Within r2SCAN+rVV10, CsCl-type CsI in Pm-3m is found to have a crystallographic density D$_x$ of 4.62 g cm⁻³ and a cohesion energy of 2.92 eV per atom. Experimentally, it has a density of 4.51 g/cm³ (cubic, 298 K) and a cohesive energy of 2.743 eV per atom.
Within r²SCAN, Pb$_3$ZnW$_3$O$_{12}$(OH)$_2$ in R$\bar{3}$m, no. 166 is found to have a crystallographic density D$_x$ of 8.42 g cm⁻³, a formation energy with respect to competing phases of 78 meV per atom and a cohesion energy of 5.24 eV per atom.
Within r²SCAN, Tl$_4$PbO$_3$ in P3m1, no. 156 is found to have a crystallographic density D$_x$ of 9.62 g cm⁻³ and a formation energy with respect to competing phases of 85 meV per atom.
Ca3Pd13Sb2 in Cmmm was studied in r²SCAN, where its crystallographic density D$_x$ equals 8.67 g cm⁻³, its formation energy with respect to competing phases equals -3 meV per atom, its cohesion energy equals 4.16 eV per atom and its density of states at the Fermi energy equals 0.46 per eV per atom.
Within r²SCAN, LiPt2O3 in R-3m is found to have a crystallographic density D$_x$ of 8.87 g cm⁻³ and a cohesion energy of 4.37 eV per atom.
Within r2SCAN+U, CoO in R3m is found to have a crystallographic density D$_x$ of 5.61 g cm⁻³, a formation energy with respect to competing phases of 175 meV per atom and a density of states at the Fermi energy of 0.28 per eV per atom. In experiments on CoO (rocksalt, Fm-3m), the density is 6.5 g/cm³.
Within r²SCAN, Hg$_2$GeSe$_4$ in I$\bar{4}$, no. 82 is found to have a crystallographic density D$_x$ of 6.89 g cm⁻³, a formation energy with respect to competing phases of -9 meV per atom and a cohesion energy of 2.43 eV per atom. As measured, it has a density of 7.223 g/cm³ (low-temperature tetragonal, 298 K, calculated from lattice parameters, X-ray).
Within r2SCAN+rVV10, LiHgBr3 in Pnma is found to have a crystallographic density D$_x$ of 5.19 g cm⁻³, a formation energy with respect to competing phases of 55 meV per atom and a cohesion energy of 2.33 eV per atom.
Within r²SCAN, K$_3$BiOSe$_3$ in R3m, no. 160 is found to have a crystallographic density D$_x$ of 3.99 g cm⁻³, a formation energy with respect to competing phases of 152 meV per atom and a cohesion energy of 2.97 eV per atom.
Within r²SCAN, MgS$_2$O$_6$ in P2$_1$/c, no. 14 is found to have a crystallographic density D$_x$ of 2.62 g cm⁻³, a formation energy with respect to competing phases of 32 meV per atom and a cohesion energy of 4.51 eV per atom.
BeP2 in I41/amd was studied in r²SCAN, where its crystallographic density D$_x$ equals 2.51 g cm⁻³, its formation energy with respect to competing phases equals 62 meV per atom and its cohesion energy equals 3.86 eV per atom. Measurements on BeP2 (phase not stated) find a density of 2.49 g/cm³.
LiMoS2 in P-1 was studied in r2SCAN+rVV10, where its crystallographic density D$_x$ equals 4.55 g cm⁻³, its formation energy with respect to competing phases equals 3 meV per atom and its cohesion energy equals 4.60 eV per atom.